Within r2SCAN+rVV10, TiCu2Zn (Fm-3m) is found to have an E_form of -0.19 eV atom⁻¹.
Within DFT-LDA, InPPt5 (P4/mmm) is found to have an electronic density of states near the Fermi level (within about 0.2 eV) of 0.176 states/eV per atom.
Within DFT-LDA, a neutral W-site vacancy (V_{W}) in NbS8TaW2 (Imm2) (24-atom cell, from the pure elements) (remark: doubtful: it includes the strain energy of another functional's geometry) is found to have an E_f of 6.19 eV.
Within r2SCAN, of the electrons alone, at long wavelengths, LaNaSe2 (R-3m) is found to have a refraction index of 2.302 and a n_max − n_min of 0.265.
Co2GeZr (Fm-3m) was studied in r2SCAN meta-GGA, where its net magnetization equals 0.50 Bohr magnetons per atom.
Within r2SCAN, harmonic, Ba2IKO6 (Fm-3m) is found to have a r2SCAN wavenumber of the lowest Γ-point optical phonon (negative when imaginary) of -114 cm-1, a r2SCAN frequency of the highest-lying Γ phonon before the LO-TO correction of 740 cm-1, a minimum r2SCAN phonon frequency at cell-doubling zone-boundary points (negative if imaginary) of -93 cm-1, a r2SCAN most negative phonon frequency (0 if no imaginary modes) of -114 cm-1 and a maximum phonon frequency (r2SCAN) of 753 cm-1.
Within r2SCAN meta-GGA, BiCsF7Sb (P1) is found to have a theoretical density of 5.07 g/cm3, a decomposition energy (negative if stable) of 35 meV atom⁻¹ and a cohesive energy of 3.83 eV atom⁻¹.
Within r2SCAN+rVV10, CsIO2 (Amm2) is found to have a net magnetization of 0.00 Bohr magnetons per atom.
AlGeK (P4/nmm) was studied in r2SCAN meta-GGA, where its E_form equals -0.28 eV atom⁻¹.
Within r2SCAN+U, SrMo2O4 (P21/m) is found to have a theoretical density of 5.64 g/cm3 and a decomposition energy (negative if stable) of 29 meV atom⁻¹.
BaI4Sr (P2/m) was studied in r2SCAN+rVV10, where its theoretical density equals 4.21 g/cm3 and its cohesive energy equals 3.62 eV atom⁻¹.
Within r2SCAN+U, MgNi2O6Te (R3) is found to have a max. atomic moment of 1.69 μB, a saturation magnetic polarisation J_s of 0.00 T and an energy of the lowest non-ferromagnetic order relative to the ferromagnetic state of -13 meV per magnetic atom.
OsRuV6 (Pm-3) was studied in r2SCAN meta-GGA, where its atomic volume equals 13.4 Å³/atom.
Within PET-OMAD-S (machine-learned potential), rock-salt ILi is found to have a longitudinal sound velocity v_l (polycrystalline) of 3.102 km s⁻¹, a polycrystalline transverse sound velocity of 1.859 km s⁻¹ and an elastic Debye temperature θ_D of 207.7 K. Measurements on it find a longitudinal speed of sound of 2.85 km/s (298 K), a transverse speed of sound of 1.609 km/s (NaCl structure, polycrystal, derived from elastic constants and density, VRH average) and a Debye temperature of 178 K (rocksalt, from elastic constants, low-temperature limit).
Cu4Ge2NiS7 (C2) was studied in r2SCAN meta-GGA, where its E_form equals -0.42 eV atom⁻¹.
Within a learned potential, at 300 K with vibrations, on a structure that the potential relaxed and DFT didn't, Tm3Zn11 (Immm) is found to have a finite-temperature volume V at room temperature (MLIP, vibrations included) of 17.62 Å³/atom.